{"compound": "NbNi2", "space_group": "P6_3/mmc, No. 194", "method": "r2SCAN", "unit cell volume [Å³]": 152.2, "number of atoms in the cell": 12}
{"compound": "CsTlO2", "space_group": "C2/m", "method": "rMS-RPBEl", "unit cell volume [Å³]": 153.6, "number of formula units Z": 2, "volume per atom [Å³]": 19.20}